r2SCAN, of the electrons alone, at long wavelengths predicts that Rb3Au3As2 (rubidium gold arsenide) (R-3m) has a birefringence δ of 0.475 and a refractive index of 2.705.
SevenNet-l3i5 (machine-learned potential) gives Ti3SiC4 (P-43m) a formation energy of -0.1 eV per atom.
r²SCAN predicts that Zn2SeS (P63mc) has a volume per atom of 21 Å³/atom.
r²SCAN gives Rb3CrN3 (rubidium chromium nitride) (C2/m) a frequency shift per unit pressure of the highest Gamma-point phonon of 8.02 cm⁻¹ per GPa, a Grüneisen constant of the highest-wavenumber vibration at the Brillouin zone centre of 0.33, a dω/dP of the highest Raman-active mode of 8.02 cm⁻¹ per GPa, a minimum Grüneisen parameter of zone-center modes above 50 cm⁻¹ of 0.22, a bulk modulus from hydrostatic compression of 37 GPa and a highest Γ-point phonon frequency without LO–TO splitting of 906 cm-1.
GGA-PBE predicts that CeRh3Ga2 intermetallic (P6/mmm) has a D_calc of 9.35 g/cm3, a decomposition energy (negative if stable) of -32 meV per atom, a cohesive energy of 5.22 eV per atom and a DOS at the Fermi level of 1.13 per eV per atom.
GGA-PBE gives Pd (Fm-3m) (no spin) a bulk elastic modulus of 169 GPa. Experiment gives Pd (Fm-3m) a bulk modulus of 182 GPa (293 K).
r2SCAN+rVV10 gives Rb3TaO4 (Pnma) a magnetic moment per atom of 0.0 μB per atom.
r2SCAN+rVV10 predicts that CsTlPo2 (I4/mcm) has an average sound velocity vm of 1.16 km s⁻¹, a fastest elastic wave speed in any crystal direction of 2.20 km s⁻¹, a minimum acoustic velocity v_min over all propagation directions of 0.97 km s⁻¹, a polycrystalline acoustic impedance of 14.6 MRayl and a minimum lattice thermal conductivity at 300 K (Cahill model) of 0.19 W m-1 K-1.